First-principles data

Calculations on Ba$_2$LuO$_6$Sb (space group Fm-3m, cubic) (no spin) with r2SCAN yield an E$_f$ of -2.96 eV atom⁻¹.
Calculations on MoTcAlSi2 (space group I4mm) with r2SCAN yield an E$_f$ of -0.41 eV atom⁻¹.
With r2SCAN, we obtain for F$_6$Mn$_2$Zn (space group C2/m, monoclinic) an E$_f$ of -2.79 eV atom⁻¹.
With PET-OMat-S (machine-learned potential), we obtain for AgSn$_3$ (space group P-6m2, hexagonal) an E$_f$ of 0.05 eV atom⁻¹.
With r2SCAN, we obtain for Fe$_3$MoNb$_2$V$_3$ (space group Imma, orthorhombic) an E$_f$ of -0.02 eV atom⁻¹.
Calculations on AgAuCl4 (space group C2/c) with r2SCAN yield an E$_f$ of -0.53 eV atom⁻¹.
With r2SCAN, we obtain for CoMoN$_2$ (space group R3m, rhombohedral) an E$_f$ of -0.23 eV atom⁻¹.
With r2SCAN, we obtain for Cu$_3$Sc$_2$Sn$_3$ (space group P6$_3$/mcm, hexagonal) (no spin) an E$_f$ of -0.28 eV atom⁻¹.
Calculations on U3Pd2Ga9 (space group Immm) with r2SCAN yield an E$_f$ of -0.46 eV atom⁻¹.
Calculations on O$_3$Sm$_2$ (space group R-3, rhombohedral) with r2SCAN yield an E$_f$ of -3.61 eV atom⁻¹. Experimentally, O3Sm2 (phase not stated) has a formation enthalpy of -1824 kJ/mol (298 K).
Calculations on Th2GeO6 (space group Ccce) with r2SCAN yield an E$_f$ of -3.39 eV atom⁻¹.
With r2SCAN, we obtain for Ba$_2$O$_7$SrZr$_2$ (space group I4/mmm, tetragonal) an E$_f$ of -3.45 eV atom⁻¹.
Calculations on LiLa2BiI6 (space group Cm) with r²SCAN+D4 yield an E$_f$ of -1.50 eV atom⁻¹.
With r²SCAN+U, we obtain for FeGeLi$_2$O$_4$ (space group Cm, monoclinic) an E$_f$ of -1.96 eV atom⁻¹.
Calculations on BaHg$_2$NaSn$_2$ (space group P-6m2, hexagonal) with PBE yield an E$_f$ of -0.42 eV atom⁻¹.
With r2SCAN, we obtain for NiSbZr (space group Pnma, orthorhombic) an E$_f$ of -0.69 eV atom⁻¹.